## half-Heusler MgPtSb
DFT (PBEsol) results
cell volume V: 247.2 Å³
number of formula units Z: 4
volume per atom: 20.60 Å³

## LiCaUN3 [P21/m]
r2SCAN meta-GGA results
unit cell volume (12 atoms): 173.9 Å³

## Mg2IrRhZn4 [Amm2]
PET-OMAD-S (machine-learned potential) results
unit-cell volume (16 atoms): 257.1 Å³

## MgFeAl9 [P63/mmc]
r2SCAN meta-GGA results
unit cell volume (22 atoms): 377.5 Å³

## Pb2IrRhN2 [Pmmm]
HSE06 hybrid DFT results
conventional cell volume: 112.4 Å³
number of atoms in the cell: 6

## SmZnGe [P63/mmc]
DFT (PBE) results
cell volume V (Z = 4): 256.3 Å³

## Zr2Ti3VO2 [Imm2]
HSE06 hybrid DFT results
unit cell volume: 226.9 Å³
number of formula units Z: 2
volume per atom: 14.18 Å³

## La2CuSi [Fm-3m]
optB88-vdW results
volume of the unit cell (Z = 4): 400.3 Å³

## K6Na6Bi3Sb [Cm]
DFT (PBEsol) results
unit cell volume: 1161 Å³
number of atoms in the cell: 32
volume per atom: 36.27 Å³

## Tl2Te5 [I4/m]
rev-vdW-DF2 results
cell volume V: 504.0 Å³
number of formula units Z: 2

## NbHf2SiC4 [P3m1]
DFT (PBEsol) results
volume of the unit cell (8 atoms): 110.6 Å³

## TiNb3N2 [Imm2]
r2SCAN meta-GGA results
cell volume V: 160.0 Å³
number of formula units Z: 2

## ZrGe7 [P2/c]
r2SCAN meta-GGA results
unit-cell volume: 1373 Å³
number of formula units Z: 8
volume per atom: 21.46 Å³

## Y3NbO7 [Cmcm]
PET-OMAD-S (machine-learned potential) results
volume of the conventional unit cell: 563.2 Å³
number of atoms in the cell: 44

## MgCdZnTe3 [R3m]
r²SCAN-L results
unit-cell volume (hexagonal axes, 18 atoms): 583.5 Å³

## SrGa3Sn [I4mm]
r2SCAN meta-GGA results
unit cell volume (10 atoms): 238.2 Å³
volume per atom: 23.82 Å³

## cotunnite-type PbBr2
optB86b-vdW results
unit cell volume: 364.4 Å³
number of formula units Z: 4
volume per atom: 30.37 Å³

## Li3ZnGe [R3m]
r2SCAN meta-GGA results
unit cell volume (hexagonal axes, 15 atoms): 217.1 Å³

## TaNbO5 [P21/m]
MACE-MPA-0 (machine-learned potential) results
unit cell volume (Z = 2): 202.2 Å³
volume per atom: 14.44 Å³

## magnetite (Fe3O4) [Fd-3m]
DFT (PBEsol) results
conventional cell volume: 564.9 Å³
number of formula units Z: 8
volume per atom: 10.09 Å³

## Ti [P6/mmm]
AM05 results
unit cell volume (3 atoms): 49.27 Å³

## Ba2LaNbO6 [Fm-3m]
PET-OMat-S (machine-learned potential) results
cell volume V: 676.8 Å³
number of formula units Z: 4

## H8As2ClF [F-43m]
HSE06 hybrid DFT results
unit-cell volume (48 atoms): 572.7 Å³

## KNbO3 [Amm2]
PET-MAD-S 1.6 (machine-learned potential) results
cell volume V (10 atoms): 131.1 Å³